Formula; Space group; Theory; Cell volume V (Z = 4) [Å³]
BiLiMg; F-43m, no. 216; DFT (LDA); 261.3